First-principles data

Q: What does r²SCAN give for PdAu4 in C2/m (remark: elastically unstable)?
A: The elastic stiffness constant C<sub>46</sub> is -27.7 GPa.